DFT results

* LaMnSbO6 [P312]: harmonic phonons (r²SCAN, with PBEsol+U's Born charges) r2SCAN zero-point vibrational energy 70.3 meV atom⁻¹, maximum phonon frequency (r2SCAN) 713 cm-1, lowest wavenumber of the cell-doubling phonons calculated with r2SCAN (negative if imaginary) 36 cm-1, r2SCAN ratio of the top to the bottom of the first phonon gap (1 if gapless) 1.03, volumetric lattice heat capacity CV/V at 298 K from r2SCAN harmonic phonons 2.325 MJ/(m³·K)
* CrTl2LiF6 [R-3m, No. 166]: harmonic phonons (r²SCAN, with PBEsol+U's Born charges) r2SCAN zero-point vibrational energy 42.6 meV atom⁻¹, maximum phonon frequency (r2SCAN) 582 cm-1, lowest wavenumber of the cell-doubling phonons calculated with r2SCAN (negative if imaginary) 25 cm-1, r2SCAN ratio of the top to the bottom of the first phonon gap (1 if gapless) 1.19, single-axis r.m.s. atomic displacement √⟨u²⟩ of Li at T = 0 K (r2SCAN meta-GGA) 0.0958 Å, Li phonon band center from r2SCAN 294 cm-1